Simulation summary

At the r2SCAN shifted to the HSE06 gap level, Na4Sm3TmS8 (No. 166) shows a long-wavelength refractive index of 2.23, an optical permittivity ε_opt of 4.98, an index of refraction at 589 nm of 2.34, a long-wavelength refractive-index anisotropy of 0.122, a Δn(589 nm) of 0.151 and an Abbe number of 14. At the r2SCAN+rVV10 shifted to the HSE06 gap level, KBSe4 (No. 15) shows a long-wavelength refractive index of 2.29, an optical permittivity ε_opt of 5.26, an index of refraction at 589 nm of 2.52, a long-wavelength refractive-index anisotropy of 0.515, a Δn(589 nm) of 0.716 and a direct absorption onset at α = 1 μm⁻¹ of 2.20 eV. At the r2SCAN shifted to the HSE06 gap level, Tl6CdF8 (R-3) shows a long-wavelength refractive index of 1.95, an optical permittivity ε_opt of 3.82, an index of refraction at 589 nm of 2.03, a long-wavelength refractive-index anisotropy of 0.079, a Δn(589 nm) of 0.106 and an Abbe number of 17. At the r2SCAN+U shifted to the HSE06 gap level, manganese(III) sulfate (No. 15) shows a long-wavelength refractive index of 1.83, an optical permittivity ε_opt of 3.37, an index of refraction at 589 nm of 1.93, a long-wavelength refractive-index anisotropy of 0.162, a Δn(589 nm) of 0.223 and an Abbe number of 9.1. According to r2SCAN+rVV10 shifted to the HSE06 gap, FrAs4O6Br (No. 191) has a long-wavelength refractive index of 1.94, an optical permittivity ε_opt of 3.76, an index of refraction at 589 nm of 1.99, a long-wavelength refractive-index anisotropy of 0.132, a Δn(589 nm) of 0.151 and an Abbe number of 25. At the r2SCAN+rVV10 shifted to the HSE06 gap level, C12H12MnN10O2 (No. 14) shows a long-wavelength refractive index of 1.75, an optical permittivity ε_opt of 3.05, an index of refraction at 589 nm of 1.78, a long-wavelength refractive-index anisotropy of 0.419, a Δn(589 nm) of 0.458 and an Abbe number of 28. At the r2SCAN+U shifted to the HSE06 gap level, BiMgFeO5 (No. 14) shows a long-wavelength refractive index of 2.07, an optical permittivity ε_opt of 4.29, an index of refraction at 589 nm of 2.21, a long-wavelength refractive-index anisotropy of 0.205, a Δn(589 nm) of 0.246 and a direct absorption onset at α = 1 μm⁻¹ of 2.60 eV. At the r2SCAN+U shifted to the HSE06 gap level, Fr2LiCeCl6 (No. 225) shows a long-wavelength refractive index of 1.64, an optical permittivity ε_opt of 2.69, an index of refraction at 589 nm of 1.65, an Abbe number of 63, a direct absorption onset at α = 1 μm⁻¹ of 6.19 eV and a calculated offset of the absorption onset above the band gap of 1.35 eV. At the r2SCAN+rVV10 shifted to the HSE06 gap level, C5H8CuO5 (No. 14) shows a long-wavelength refractive index of 1.62, an optical permittivity ε_opt of 2.64, an index of refraction at 589 nm of 1.64, a long-wavelength refractive-index anisotropy of 0.148, a Δn(589 nm) of 0.159 and an Abbe number of 46. According to r2SCAN shifted to the HSE06 gap, barite-type europium(II) sulfate has a long-wavelength refractive index of 1.71, an optical permittivity ε_opt of 2.92, an index of refraction at 589 nm of 1.73, a long-wavelength refractive-index anisotropy of 0.023, a Δn(589 nm) of 0.024 and an Abbe number of 52. In experiments on EuSO4 (Pnma), the refractive index is 1.67 (BaSO4 type, single crystal, at 589 nm, greatest principal value). At the r2SCAN+U shifted to the HSE06 gap level, La4NiO8 (No. 65) shows a long-wavelength refractive index of 2.32, an optical permittivity ε_opt of 5.37, an index of refraction at 589 nm of 2.52, a long-wavelength refractive-index anisotropy of 0.168, a Δn(589 nm) of 0.261 and a direct absorption onset at α = 1 μm⁻¹ of 2.35 eV. According to r2SCAN+U shifted to the HSE06 gap, TiVMoO6 (No. 102) has a long-wavelength refractive index of 2.64, an optical permittivity ε_opt of 6.99, an index of refraction at 589 nm of 2.84, a long-wavelength refractive-index anisotropy of 0.132, a Δn(589 nm) of 0.031 and a direct absorption onset at α = 1 μm⁻¹ of 1.72 eV.